(1 0 0) HfCo$_{2}$B$_{2}$ surface (space group I4/mmm), 6.8 Å thick
functional: DFT-HSE06
vacuum work function: 4.64 eV

NiB (nickel monoboride) (space group I4$_{1}$/amd), (1 0 1) surface plane, terminated by Ni over B and Ni
functional: DFT-r2SCAN
tensile surface stress τ averaged over in-plane directions: 1.5 N/m